Computed values

AgCoI4 (space group #82) by r2SCAN+U+rVV10 → formation energy from the elements -0.15 eV atom⁻¹
ReFe (space group #129) by r2SCAN with spin-orbit coupling, self-consistent → self-consistent r2SCAN magnetocrystalline anisotropy constant K 6.57 MJ/m³, MCA energy per magnetic atom calculated self-consistently with r²SCAN 1.093 meV
SbI3Br2Cl6 (space group #2), at 1.5 GPa by r2SCAN+D3(BJ) → volume per atom 29.8 Å3/atom
SrRh6GeSb3 (space group #187) by r2SCAN → R(450 nm) 53 %, R(550 nm) 52 %, R(633 nm) 50 %, R(650 nm) 51 %
alpha-germanium monoselenide (space group #62), n-type carriers by r2SCAN with spin–orbit coupling (remark: The undoped crystal's own electrons and holes change the coefficient by 10 μV/K or more up to 10¹⁸ per cm³ at 900 K, and the second set's often at heavier doping and lower temperature too. Those values hang on the gap, and on giving electrons and holes the same relaxation time. r2SCAN usually makes a gap too narrow. HSE06 gives these bands a gap of 1.34 eV) → thermopower S with 1e+18 carriers/cm³ at 900 K -639 uV/K, thermopower S with 1e+19 carriers/cm³ at 900 K -474 uV/K, thermopower S with 1e+20 carriers/cm³ at 900 K -285 uV/K, thermopower S with 1e+21 carriers/cm³ at 900 K -121 uV/K
SnAs4Se7 (space group #164), mobile holes (h⁺) by HSE06 with spin–orbit coupling → thermopower S with 1e+18 carriers/cm³ at room temperature 541 uV/K, thermopower S with 1e+19 carriers/cm³ at room temperature 342 uV/K, thermopower S with 1e+20 carriers/cm³ at room temperature 138 uV/K
LaAcO2(O2) (space group #8) by r2SCAN → C44 48.4 GPa, C55 65.1 GPa, C66 52.7 GPa, C15 4.9 GPa, C25 3.0 GPa, C35 22.1 GPa
CrTi2O6 (space group #141) by r2SCAN (remark: the magnetic order is undecided) → maximum on-site magnetic moment 1.77 Bohr magnetons, net magnetization 0.23 T, magnitude of the spin polarisation P at the Fermi energy 100 %, energy change from FM to the most stable non-FM ordering 0.0 meV per magnetic atom